DFT results

Q: What does HSE06 give for a nearest-neighbor V_Ga–V_N pair in gallium(III) nitride?
A: The pairing energy (p-type limit, EF = Ev, positive = bound) is 1.44 eV, the pairing energy (EF = Ev + Eg/2, positive = bound) is 2.39 eV, the pairing energy (n-type limit, EF = Ec, positive = bound) is 2.90 eV and the pairing energy (neutral defects, positive = bound) is 3.99 eV.

Q: What does PBE0 give for a nearest-neighbor C_O–C_O pair in c-indium sesquioxide (remark: C_O–C_O(+8) is lower with its parts further apart; C_O–C_O(+8) may not be converged; the host may rearrange around C_O(+4); a level of C_O–C_O may be missing)?
A: The pairing energy (C_O⁴⁺ + C_O⁴⁺ -> (C_O-C_O)⁸⁺, positive = bound) is -4.24 eV.

Q: What does r²SCAN give for a nearest-neighbor N_O–Si_La pair in A-lanthanum(III) oxide (remark: N_O–Si_La(+5) may not be converged; N_O(+4) may not be converged)?
A: The pairing energy (N_O⁴⁺ + Si_La⁺ -> (N_O-Si_La)⁵⁺, positive = bound) is 0.63 eV.